DFT results

Q: What does r2SCAN give for CsYCd3S5 in R3m?
A: The calculated density is 4.44 g/cc, the decomposition energy (negative if stable) is 12 meV per atom and the atomisation energy per atom is 3.60 eV/atom.

Task: estimate the PBE result for CoOsO4 in F-43m.
Answer: calculated density 3.52 g/cc, atomisation energy per atom 5.12 eV/atom and total DOS at the Fermi energy 0.51 per eV per atom